crystal & symmetry & case & method & ⟨δ⟩ relative to CaSnO3 or SnO2 [mm/s] \\
\hline
CaLa4Sn15 & P4/mmm & 119Sn Mössbauer spectrum & r2SCAN & 2.50 \\
monoclinic Sn5In2Ba5 & C2/m, monoclinic & Mössbauer hyperfine parameters of 119Sn & r2SCAN & 2.21 \\
orthorhombic SnAuCa & Pnma, orthorhombic & Mössbauer hyperfine parameters of 119Sn & r2SCAN & 1.85 \\
monoclinic TaSn6OF15 & Cc, monoclinic & Mössbauer hyperfine parameters of 119Sn & r2SCAN & 3.60 \\
monoclinic Sn2AlAu3 & Pm, monoclinic & Mössbauer hyperfine parameters of 119Sn & r2SCAN & 2.58 \\